Calculated properties

| Compound | Symmetry | Case | Theory | Remark | Result | lab value |
|---|---|---|---|---|---|---|
| Ir<sub>4</sub>Si<sub>3</sub> | I4/mmm, tetragonal | - | r2SCAN | - | formation energy per atom -0.3 eV atom⁻¹ | - |
| PdTaP<sub>2</sub> | Pnma, orthorhombic | - | r2SCAN | - | N(E<sub>F</sub>) 0.26 per eV per atom | - |
| ZrSr<sub>2</sub>Te<sub>4</sub> | Pbam, orthorhombic | - | HSE06 | - | calculated minimum vertical gap between the valence and conduction bands 0.85 eV; calculated band gap including spin-orbit coupling 0.65 eV; calculated spin-orbit-corrected direct band-gap energy 0.65 eV | - |
| Hg<sub>2</sub>Ge<sub>2</sub>AsP<sub>3</sub> | C2, monoclinic | - | r2SCAN | - | shortest Ge–P bond length 2.34 Å; shortest Ge–As bond length 2.43 Å; shortest Hg–P bond length 2.54 Å | - |
| Cu2AlBS4 | I-4 | - | r2SCAN | - | average vibrational frequency of the copper atoms 123 cm-1; average vibrational frequency of the aluminum atoms 331 cm-1; average vibrational frequency of the boron atoms 560 cm-1; average vibrational frequency of the sulfur atoms 307 cm-1 | - |
| Ca<sub>3</sub>Cu<sub>2</sub>As<sub>4</sub>O<sub>16</sub> | P1, triclinic | - | r²SCAN+U | - | shear elastic modulus 18 GPa; elastic modulus (E) 48 GPa | - |
| BaP<sub>3</sub> | C2/m, monoclinic | - | PET-OMat-S (machine-learned potential) | - | V/N 25 A^3/atom | - |
| AgGeTeSe | P4mm, tetragonal | - | r²SCAN+rVV10 | - | V/N 24 A^3/atom | - |
| In<sub>4</sub>Sc<sub>2</sub>O<sub>9</sub> | P-3c1, trigonal | electron transport | r²SCAN with spin–orbit coupling | - | peak thermoelectric power factor per relaxation time at room temperature 2.3 ×10¹⁰ W/(m K² s); peak thermoelectric power factor per relaxation time at 600 K 6.8 ×10¹⁰ W/(m K² s); peak thermoelectric power factor per relaxation time at 900 K 12 ×10¹⁰ W/(m K² s) | - |
| hexagonal germanium oxide | - | V<sub>Ge</sub> center | HSE06 | v_Ge can rearrange into a lower defect | net spin magnetic moment m<sub>s</sub> at defect charge 0 0 μ_B; net spin magnetic moment m<sub>s</sub> at defect charge -2 0 μ_B | - |
| α-bismuth trioxide | - | - | r²SCANh | - | Debye temperature θ<sub>D</sub> 234 K | Debye temperature = 316 K (α) |
| Zn<sub>2</sub>Cd<sub>2</sub>KP<sub>3</sub> | R-3m, rhombohedral | - | r2SCAN | - | N(E<sub>F</sub>) 0.015 per eV per atom | - |